Computed values

| formula | space group | method | result |
|---|---|---|---|
| La2ScInO6 | R3 | r2SCAN meta-GGA | unit-cell volume (hexagonal axes, 30 atoms) 414.0 Å³ |
| lead cadmium selenide (PbCdSe2) | P4/mmm, No. 123 | r2SCAN meta-GGA | unit-cell volume (Z = 1) 105.3 Å³ |
| C10H10Br6IN2P | C2/m, No. 12 | HSE06+D3 | unit-cell volume (60 atoms) 998.0 Å³ |
| intermetallic Sc8Ga2Al | Immm, No. 71 | r2SCAN meta-GGA | unit-cell volume 476.1 Å³; number of atoms in the cell 22 |
| wurtzite zinc sulfide | - | Stillinger-Weber (force field) | unit-cell volume (4 atoms) 78.99 Å³ |
| ReTe2Cl12 | P-1, No. 2 | r2SCAN+rVV10 | unit-cell volume 404.1 Å³; number of atoms in the cell 15 |
| Te2As2S | R-3m, No. 166 | r2SCAN+D3(BJ) | unit-cell volume (hexagonal axes) 381.7 Å³; number of formula units Z 3 |
| Ca2Sn | P63/mmc | r2SCAN meta-GGA | unit-cell volume 180.1 Å³; number of formula units Z 2 |